1. HfNi2Al5 [I4/mmm, #139]: GGA-PBEsol cell volume 227.8 Å³, number of formula units Z 2
2. AlB2-type chromium diboride [P6/mmm, #191]: PBE0 volume of the conventional unit cell (3 atoms) 23.76 Å³, volume per atom 7.920 Å³
3. Li2NbSbO6 [R-3, #148]: optPBE-vdW cell volume V (hexagonal axes, 30 atoms) 324.3 Å³, volume per atom 10.81 Å³
4. orthorhombic tungsten phosphide: r²SCAN volume of the conventional unit cell 116.3 Å³, number of formula units Z 4
5. Sr2GaSnN3 [P21/c, #14]: r²SCAN conventional cell volume (28 atoms) 459.8 Å³
6. LaY2Ag2 [Cmcm, #63]: r²SCAN unit cell volume (Z = 4) 542.8 Å³
7. CsTl2I4 [I4/mmm, #139]: r²SCAN+rVV10 volume of the unit cell (28 atoms) 1284 Å³
8. cubic lead titanate: GGA-PBE volume of the conventional unit cell (Z = 1) 62.40 Å³
9. PdWO4 [C2/c]: r²SCAN unit-cell volume (24 atoms) 322.3 Å³, volume per atom 13.43 Å³
10. TiWSi4 [F222, #22]: LDA unit cell volume 319.5 Å³, number of formula units Z 4
11. AgGaSi3H2Cl3 [P-1]: r²SCAN volume of the conventional unit cell 421.2 Å³, number of formula units Z 2
12. Ba3Ti2GeO9 [Cm]: r²SCAN volume of the conventional unit cell 375.9 Å³, number of atoms in the cell 30
13. cubic germanium telluride: rev-vdW-DF2 cell volume V (8 atoms) 216.0 Å³, volume per atom 27.00 Å³
14. SrMgBiH [P4/nmm]: SevenNet-l3i5 (machine-learned potential) unit-cell volume 200.6 Å³, number of atoms in the cell 8
15. Ag3VO4 [C2/c]: MS2 unit cell volume 455.4 Å³, number of formula units Z 4
16. NbPd [P4/mmm]: r²SCAN volume of the unit cell (2 atoms) 32.18 Å³, volume per atom 16.09 Å³
17. CaGeAs [P4/nmm]: r²SCAN unit cell volume 145.7 Å³, number of atoms in the cell 6, volume per atom 24.29 Å³
18. aluminum: HSE06+D3 conventional cell volume (4 atoms) 61.48 Å³, volume per atom 15.37 Å³
19. bismuth [I4/mmm, #139]: r²SCAN (remark: doubtful: it relaxed to a cell whose proportions differ from the given one's by over 8%) unit cell volume (2 atoms) 63.77 Å³
20. ZnAu2Al [P4/mmm]: r²SCAN conventional cell volume 63.16 Å³, number of atoms in the cell 4
21. neodymium orthoferrite [R-3c, #167]: r²SCAN+U conventional cell volume (hexagonal axes) 355.2 Å³, number of formula units Z 6
22. La2MgCrO6 [P-1]: r²SCAN volume of the unit cell 117.4 Å³, number of formula units Z 1
23. GeSiC3 [R-3m]: rVV10 unit cell volume (hexagonal axes, Z = 6) 319.3 Å³
24. NaZn4As3 [R-3m, #166]: GGA-PBEsol cell volume (hexagonal axes, Z = 3) 475.2 Å³
25. 4H-silicon carbide [P63mc, #186]: GGA-PBEsol cell volume V (Z = 4) 83.11 Å³
26. Ni3Ga2GeSi3 [Pmmn]: r²SCAN volume of the unit cell 248.0 Å³, number of formula units Z 2
27. Hf2Pt3 [I4/mmm, #139]: LDA unit-cell volume (10 atoms) 169.4 Å³
28. RhPtGa2 [P4/mmm, #123]: GGA-PBEsol cell volume V (4 atoms) 56.39 Å³
29. ordered In0.25Ga0.75N [Cm, #8]: GGA-PBEsol unit cell volume 197.5 Å³, number of atoms in the cell 16
30. PaO2I [P-3m1, #164]: r²SCAN+rVV10 volume of the unit cell (Z = 2) 150.9 Å³
31. zirconium silicate [P2/c, #13]: r²SCAN+D3(BJ)-ATM unit cell volume 133.7 Å³, number of atoms in the cell 12
32. Pt2SiS6 [R-3, #148]: r²SCAN+rVV10 cell volume V (hexagonal axes, 27 atoms) 512.2 Å³, volume per atom 18.97 Å³